Calculated properties

Within r2SCAN, InHf2B (P6_3/mmc) is found to have a unit-cell volume (8 atoms) of 151.8 Å³. Al2AgCuSe2Te2 (P1) was studied in r2SCAN, where its unit-cell volume (8 atoms) equals 207.3 Å³. Within r2SCAN, GaNiNb (F-43m) is found to have a cell volume V of 186.1 Å³, a number of formula units Z of 4 and a volume per atom of 15.51 Å³. Within PBEsol, Sc5Ru3 (P63/mcm) is found to have a unit cell volume of 292.5 Å³ and a number of formula units Z of 2. CdPbCs2Br3Cl3 (Pmmm) was studied in SevenNet-0 (machine-learned potential), where its unit cell volume equals 367.2 Å³ and its number of atoms in the cell equals 10. NbZr2HfO8 (C222) was studied in PBEsol, where its unit-cell volume equals 330.9 Å³ and its number of atoms in the cell equals 24. TaAlO4 (Cmmm) was studied in LDA, where its volume of the conventional unit cell (Z = 2) equals 121.3 Å³. La3ScO6 (R3) was studied in PBEsol, where its unit cell volume (hexagonal axes, 30 atoms) equals 460.6 Å³. Within PET-OMAD-S (machine-learned potential), Cd2Zr (I4_1/amd) is found to have a unit cell volume of 494.7 Å³ and a number of atoms in the cell of 24. V3(BO3)2 (Pnnm) was studied in HSE06, where its volume of the unit cell (22 atoms) equals 217.4 Å³ and its volume per atom equals 9.880 Å³. Within PBEsol, SnNaP (P6_3mc) is found to have a unit cell volume (6 atoms) of 150.7 Å³ and a volume per atom of 25.12 Å³. Within r2SCAN, monoclinic ZrLi2O3 is found to have a unit cell volume of 241.8 Å³ and a number of atoms in the cell of 24. Within PET-MAD-S 1.6+D3(BJ) (machine-learned potential), W2Mo2S5Se3 (Cm) is found to have a unit cell volume of 452.3 Å³, a number of formula units Z of 2 and a volume per atom of 18.84 Å³. Within PBE, Sr2RuSnO6 (I4/m) (remark: not the ground state) is found to have a volume of the unit cell of 263.1 Å³ and a number of atoms in the cell of 20. Within r2SCAN, HfRb2H6 (Ama2) is found to have a cell volume of 511.6 Å³ and a number of atoms in the cell of 36. Ta3CrCa3N8 (R-3m) was studied in r2SCAN, where its volume of the conventional unit cell (hexagonal axes, 45 atoms) equals 559.4 Å³. SnHf2SiO8 (Cmmm) was studied in MACE-MPA-0 (machine-learned potential), where its unit cell volume equals 273.2 Å³, its number of formula units Z equals 2 and its volume per atom equals 11.38 Å³. Within rVV10, WReSe2Te2 (P3m1) is found to have a volume of the unit cell (Z = 1) of 143.6 Å³. ZnRuSrH6 (F-43m) was studied in r2SCAN, where its conventional cell volume (Z = 4) equals 351.7 Å³. Within optB88-vdW, InAuTi4N2 (P-6m2) is found to have a cell volume of 111.8 Å³ and a number of atoms in the cell of 8. SnGa2O3 (Pm) was studied in r²SCAN+rVV10, where its unit cell volume equals 1052 Å³ and its number of atoms in the cell equals 78. SrNi2Si (R-3m) was studied in SCAN+rVV10, where its volume of the conventional unit cell (hexagonal axes) equals 215.5 Å³ and its number of atoms in the cell equals 12. FeMoTa4 (P4/mmm) was studied in r2SCAN, where its cell volume (Z = 1) equals 98.10 Å³. CuNi3MnLu (R3m) was studied in r2SCAN, where its unit cell volume (hexagonal axes, Z = 3) equals 241.9 Å³.